First-principles data

## trigonal RuCu2Al3 (#164)
r2SCAN meta-GGA results
unit cell volume (6 atoms): 78.16 Å³

## FeCoSi (C2/m)
r2SCAN meta-GGA results
conventional cell volume (24 atoms): 257.0 Å³

## orthorhombic HfTa4Nb2 (#40)
r2SCAN meta-GGA results
unit cell volume: 528.1 Å³
number of formula units Z: 4

## monoclinic YCo (#11)
DFT (PBEsol) results
conventional cell volume (Z = 2): 76.92 Å³

## MnAlSn (Pnma)
DFT (PBEsol) results
conventional cell volume: 182.0 Å³
number of formula units Z: 4
volume per atom: 15.17 Å³

## hexagonal Sc3Tc (#194)
r2SCAN+rVV10 results
volume of the conventional unit cell: 158.2 Å³
number of atoms in the cell: 8
volume per atom: 19.77 Å³

## orthorhombic MgHfNi2 (#65)
SevenNet-l3i5 (machine-learned potential) results
unit cell volume: 124.7 Å³
number of formula units Z: 2

## tetragonal VFe2Co (#123)
MACE-MPA-0 (machine-learned potential) results
volume of the conventional unit cell (4 atoms): 47.49 Å³
volume per atom: 11.87 Å³

## orthorhombic WRe7 (#47)
PET-OMat-S (machine-learned potential) results
volume of the unit cell: 122.1 Å³
number of atoms in the cell: 8

## MoB-type tungsten monoboride
MACE-MPA-0 (machine-learned potential) results
cell volume (Z = 8): 167.5 Å³

## ScPtGe2As5 (P-1)
r2SCAN+rVV10 results
unit cell volume: 775.1 Å³
number of atoms in the cell: 36

## gamma′-GaSe (R-3m)
HSE06 hybrid DFT results
unit cell volume (hexagonal axes, Z = 6): 332.4 Å³

## trigonal MnPb4 (#164)
r2SCAN meta-GGA results
conventional cell volume: 141.0 Å³
number of atoms in the cell: 5

## triclinic HfZr2Se3S3 (#1)
PET-OMat-S+D3(BJ) (machine-learned potential) results
unit cell volume (9 atoms): 208.6 Å³
volume per atom: 23.17 Å³

## rhombohedral Ba2BiTaO6
HSE06 hybrid DFT results
volume of the conventional unit cell (hexagonal axes, Z = 3): 470.7 Å³
volume per atom: 15.69 Å³

## NaAg2BiCl6 (R3)
r2SCAN meta-GGA results
cell volume V (hexagonal axes, 30 atoms): 782.7 Å³

## tetragonal Li2MgGeS4 (#82)
r2SCAN meta-GGA results
volume of the conventional unit cell (16 atoms): 334.6 Å³
volume per atom: 20.91 Å³

## monoclinic Sc2SiGeO7 (#8)
MACE-MPA-0 (machine-learned potential) results
volume of the conventional unit cell: 271.7 Å³
number of formula units Z: 2

## Ta5W5N12 (P321)
DFT (PBEsol) results
unit cell volume (Z = 1): 233.2 Å³

## rhombohedral Mg3ZnO4 (#166)
rigid-ion Morse (force field) results
conventional cell volume (hexagonal axes): 225.7 Å³
number of formula units Z: 3

## tetragonal Cr2W10N13 (#127)
r2SCAN meta-GGA results
cell volume: 550.5 Å³
number of atoms in the cell: 50

## monoclinic Ni6AgCu (#12)
EAM (force field) results
volume of the conventional unit cell (Z = 2): 191.5 Å³
volume per atom: 11.97 Å³

## SiS2F12 (R-3)
HSE06+D3 results
cell volume (hexagonal axes): 624.1 Å³
number of formula units Z: 3
volume per atom: 13.87 Å³

## orthorhombic HfZr3V4Sn4 (#38)
HSE03 results
remark: doubtful: the cells may differ in a second way, such as a distortion that only some of them made, so their differences needn't come from the stated change
cell volume V: 464.1 Å³
number of formula units Z: 2